Computed values

| Crystal | Symmetry | Theory | Total spin moment [μB per formula unit] |
|---|---|---|---|
| ZnAl4As4Se | #160 | r2SCAN | 0.00 |